NaZn(CO3)(OH) (Pc, #7), CB electrons | r2SCAN+SOC | Seebeck coefficient at room temperature and a carrier concentration of 1e+18 cm⁻³: -410 uV/K | Seebeck coefficient at room temperature and a carrier concentration of 1e+19 cm⁻³: -219 uV/K | Seebeck coefficient at room temperature and a carrier concentration of 1e+20 cm⁻³: -71 uV/K
Cu2O (Cmcm, #63), hole transport | r2SCAN+SOC (remark: The undoped crystal's own electrons and holes change the coefficient by 10 μV/K or more up to 10¹⁸ per cm³ at 600 K and up to 10¹⁹ at 900 K, and the second set's often at heavier doping and lower temperature too. Those values, of which some even have their sign reversed, hang on the gap, and on giving electrons and holes the same relaxation time. r2SCAN usually makes a gap too narrow. HSE06 gives these bands a gap of 1.89 eV) | Seebeck coefficient at room temperature and a carrier concentration of 1e+18 cm⁻³: 662 uV/K | Seebeck coefficient at room temperature and a carrier concentration of 1e+19 cm⁻³: 465 uV/K | Seebeck coefficient at room temperature and a carrier concentration of 1e+20 cm⁻³: 276 uV/K | Seebeck coefficient at room temperature and a carrier concentration of 1e+21 cm⁻³: 126 uV/K
uklonskovite (NaMg(SO4)F·2H2O), CB electrons | HSE06+SOC | Seebeck coefficient at room temperature and a carrier concentration of 1e+18 cm⁻³: -409 uV/K | Seebeck coefficient at room temperature and a carrier concentration of 1e+19 cm⁻³: -218 uV/K | Seebeck coefficient at room temperature and a carrier concentration of 1e+20 cm⁻³: -71 uV/K
lisiguangite (BiCuPtS3), hole transport | r2SCAN+SOC (remark: The undoped crystal's own electrons and holes change the coefficient by 10 μV/K or more up to 10¹⁹ per cm³ at 600 K and up to 10²⁰ at 900 K, and the second set's often at heavier doping and lower temperature too. Those values, of which some even have their sign reversed, hang on the gap, and on giving electrons and holes the same relaxation time. r2SCAN usually makes a gap too narrow) | Seebeck coefficient at room temperature and a carrier concentration of 1e+18 cm⁻³: 583 uV/K | Seebeck coefficient at room temperature and a carrier concentration of 1e+19 cm⁻³: 388 uV/K | Seebeck coefficient at room temperature and a carrier concentration of 1e+20 cm⁻³: 211 uV/K | Seebeck coefficient at room temperature and a carrier concentration of 1e+21 cm⁻³: 81 uV/K